First-principles data

Within r2SCAN+rVV10, Ba$_{2}$OClF (P3m1, #156) is found to have a F 2p electron count per atom (filled states) of 5.8 and an occupied F 2p band centre relative to the VBM of -4.38 eV.